First-principles data

compound  case  functional  remark  O–host binding energy for a single guest atom [eV]  volume occupied by a single inserted O atom [Å³]
A15 Nb3Ge  oxygen in an interstitial position  DFT-r2SCAN  in a cell of 16 atoms  2.81  12.0